InSbSSe$_2$ (P3m1), -1% uniaxial strain along [11-20]; DFT (LDA); average volume per atom: 23.8 Å³/atom
P3221 SiO2(01-11) on I-42d CuAlTe2(110); r²SCAN+rVV10; minimum atom–atom distance between film and substrate: 1.72 angstrom
Y$_4$CoPt$_3$ (Pmm2); DFT (r2SCAN); Co-site μ$_{spin}$ magnitude (incl. SOC): 1.68 μB; net spin magnetisation including spin-orbit coupling: 1.16 μB per formula unit
Ta$_2$SiTe$_4$ (P2$_1$/c); r²SCAN+rVV10; shortest Si–Te bond length: 2.71 angstrom; shortest Ta–Si bond length: 2.74 angstrom
Pt/Ga$_2$AsSb (110) Schottky junction; r²SCAN with HSE06 band edges (remark: this method failed a lab check: a barrier's change between two contacts on one III–V crystal; this method failed a lab check: a barrier's change between two nitrides or other such compounds on Si or Ge); Φ$_{Bn}$: 0.165 eV; Φ$_{Bp}$: 0.247 eV
InP, beryllium on the indium site paired with phosphorus on the indium site; DFT (r2SCAN); binding energy for Be$_{\mathrm{In}}^{-1}$ + P$_{\mathrm{In}}^{+2}$ -> (Be$_{\mathrm{In}}$–P$_{\mathrm{In}}$)$^{+1}$ (positive means attraction): 0.47 eV; binding energy for Be$_{\mathrm{In}}^{-1}$ + P$_{\mathrm{In}}^{+1}$ -> (Be$_{\mathrm{In}}$–P$_{\mathrm{In}}$)$^{0}$ (positive means attraction): 0.33 eV; binding energy for Be$_{\mathrm{In}}^{-1}$ + P$_{\mathrm{In}}^{0}$ -> (Be$_{\mathrm{In}}$–P$_{\mathrm{In}}$)$^{-1}$ (positive means attraction): 0.14 eV
Y$_3$Sb$_5$O$_{12}$ (I$\bar{4}$3m), at 300 K; DFT (r2SCAN); cubic anharmonic force as a percentage of the harmonic force at classical thermal displacements: 15; coherences' conductivity κ$_C$ as a percentage of total lattice thermal conductivity: 33
Cu$_3$Pd$_3$S$_8$ (R$\bar{3}$m); DFT (r2SCAN); N_3d(E$_F$) of Cu in states/(eV·Cu atom): 0.33; N_4d(E$_F$) of Pd in states/(eV·Pd atom): 0.41; N_3p(E$_F$) of S in states/(eV·S atom): 0.39
CaMgAu (P-62m); DFT (r2SCAN); K$_0$: 54 GPa
KAlTe$_2$ (C2/c); hybrid DFT (HSE06); computed bandgap energy: 2.84 eV
rock-salt MgSe (Fm$\bar{3}$m); PBEsol+D4; ε$_s$: 16.3
YOF (Pnma), sulfur on the fluorine site; hybrid DFT (HSE06) (remark: further charges may be stable); transition level ε(+3/+1) measured from the VBM: 1.43 eV; transition level ε(+3/+1) measured down from the CBM: 5.23 eV; transition level ε(+1/-1) measured from the VBM: 2.26 eV; transition level ε(+1/-1) measured down from the CBM: 4.40 eV
Rb3Ce3NpS8 (R-3m); r²SCAN+rVV10; shortest Np–S bond length: 2.73 angstrom; shortest Ce–S bond length: 2.85 angstrom; shortest Rb–S bond length: 3.35 angstrom
Rh$_2$CoGa(3 3 1) surface (Fm$\bar{3}$m); DFT (r2SCAN); electron work function: 4.68 eV
Ti$_3$Ni$_4$P$_4$(1 0 $\bar{1}$) surface (Pm), half a layer of P termination above TiP; DFT (r2SCAN); electron work function: 4.55 eV
Pb$_2$V$_2$O$_5$(SeO$_3$)$_2$ (P$\bar{1}$); r²SCAN shifted to the HSE06 gap; photon energy hν at the 1 per micron onset of direct absorption: 3.71 eV; computed E$_{onset}$ − E$_g$: 0.05 eV; photon energy hν at the 10 per micron onset of direct absorption: 3.91 eV; α at 589 nm (direct transitions only): 0.00 per μm; theoretical maximum power conversion efficiency of a 0.5 μm thick solar cell from direct absorption: 0.5 %
LiAsF6 (R-3), O on F's site; r²SCAN with HSE06 band edges; transition level ε(+1/0) measured from the VBM: 1.93 eV; transition level ε(+1/0) measured down from the CBM: 6.44 eV; transition level ε(0/-1) measured from the VBM: 4.96 eV; transition level ε(0/-1) measured down from the CBM: 3.41 eV
GaB$_2$N$_2$P (I$\bar{4}$m2), +2.4% biaxial strain in the (001) plane, other dimensions held; DFT-PBEsol; mean NN distance: 1.805 angstrom; minimum first-shell distance around Ga: 1.943 angstrom; longest center-to-vertex distance in the Ga coordination polyhedron: 1.943 angstrom
CsLa(SO4)2 (P21/c); r²SCAN shifted to the HSE06 gap; photon energy hν at the 1 per micron onset of direct absorption: 7.66 eV; computed E$_{onset}$ − E$_g$: 0.04 eV; photon energy hν at the 10 per micron onset of direct absorption: 7.83 eV; α at 589 nm (direct transitions only): 0.00 per μm; theoretical maximum power conversion efficiency of a 0.5 μm thick solar cell from direct absorption: 0.0 %
Cr$_5$ZnN$_2$ (C2/m); DFT (r2SCAN); average volume per atom: 11.9 Å³/atom
HfCu8Au3 (R3m); DFT (r2SCAN); DOS at E$_F$: 0.33 per eV per atom
MgGa$_2$ (P6/mmm); DFT-PBEsol; lowest zone-centre optic mode frequency (negative when imaginary): 55.81 1/cm
TiSi$_2$ (111) (C49 structure)/Ni (111) interface; r²SCAN+rVV10 (remark: this method failed its lab check); ideal work of separation (W$_{sep}$): 3.91 J m⁻²; work of adhesion (capped at twice the metal surface energy): 3.91 J m⁻²; contact angle: 54 °
HfCuGa (P6$_3$/mmc); MS2; ΔE$_f$: -0.42 eV per atom
I$\bar{4}$ ZnIn$_2$Te$_4$ (100) grown on P$\bar{4}$m2 AlInP$_2$ (001) [zincblende (100)]; r²SCAN+rVV10; separation work: 0.394 J m⁻²; minimum atom–atom distance between film and substrate: 2.49 angstrom; interface dipole: 0.520 eV
CrNi$_5$Rh$_2$ (I4/mmm); r²SCAN + SOC; MAE per unit volume: 1.16 MJ/m³; anisotropy energy E$_{ani}$: 0.68 meV per magnetic atom; total spin magnetisation (μ₀M_spin): 0.08 T
Co7Si (Fm-3m); DFT-PBEsol; average volume per atom: 10.4 Å³/atom
InSe/SiH vdW heterojunction; r²SCAN+rVV10 with HSE06 band edges (remark: this method failed a lab check: barrier for holes); valence-band offset (SiH minus InSe): 0.909 eV
GaGeS (R$\bar{3}$m), at 600 K; r²SCAN+rVV10; median phonon group velocity (heat-carrying modes, minimum-κ direction): 1.7 km s⁻¹; median phonon scattering time for heat-carrying modes in the direction of poorest heat conduction: 68 ps
film of I$\bar{4}$2d ZnSnP$_2$ (100) on Fd$\bar{3}$m Si (100), coincidence cell 3; hybrid DFT (HSE06) (remark: this method missed its lab check); valence-band offset (ZnSnP$_2$ minus Si): 0.12 eV; conduction-band offset (ZnSnP$_2$ minus Si): 0.71 eV
Mg$_2$Zn$_3$O$_5$ (R3m); LDA+U; hole effective mass (harmonic mean over directions): 0.852 mₑ
FrAgO (I4/mmm); r²SCAN+rVV10; conduction-band effective mass: 0.44 mₑ